Simulation summary

Task: estimate the r2SCAN result for Tb₅Ni₂In (Cmmm, #65) (remark: 4f moments left out).
Answer: net magnetic moment 0.00 μB/formula unit

Q: What does LDA give for rock salt zirconium(IV) carbide?
A: The net magnetic moment is 0.00 μB/formula unit.

Q: What does PBE+U give for NbTiO4 (P21/c) (remark: other calculations of this phase find no net moment)?
A: The net magnetic moment is 0.96 μB/formula unit.

Q: What does r2SCAN+rVV10 give for Ba₂InO (Cmcm, #63)?
A: The net magnetic moment is 0.00 μB/formula unit.